Compound; Symmetry; Case; Theory; Remark; E(α = 1 μm⁻¹) [eV]
CsRe3O6F10; P-1; -; r²SCAN with independent particles and HSE06's gap, where absorption reaches 1 per μm; -; 5.27
HgP (mercury phosphide); R-3m; gap: own, wavelength: 589, thickness: 500; r²SCAN with independent particles and r²SCANh's gap, where absorption reaches 1 per μm; by direct transitions alone, 0.52 eV above the indirect gap; 1.17